First-principles data

MnCo7 [Fm-3m, cubic] / GGA-PBEsol / volume of the unit cell 332.0 Å³ / number of formula units Z 4
antiperovskite Ca3SnO [Pm-3m] / DFT-LDA / volume of the unit cell 104.8 Å³ / number of atoms in the cell 5 / volume per atom 20.95 Å³